DFT results

crystal; symmetry; system; method; result; observed
RaFeAtO6; No. 149; -; HSE; "calculated E_g (direct) 1.93 eV; bandgap calculated with spin–orbit coupling (SOC) 1.91 eV"; -
cubic Co2MnSi(110)/hexagonal Nb3Se4(10-10); -; -; r2SCAN+rVV10; "separation work 1.71 J/m^2; shortest nearest-neighbour distance across the interface 2.34 Å; work function of Co2MnSi minus that of Nb3Se4 1.11 eV"; -
K2CuIn3Se6; No. 15; lattice parameters and atomic positions from r2SCAN+rVV10; HLE17; calculated bandgap energy 1.4 eV; -
zinc-blende beryllium telluride; -; -; HSE; calculated bandgap energy 2.7 eV; band gap = 2.8 eV (zinc blende, 300 K, indirect, optical reflection)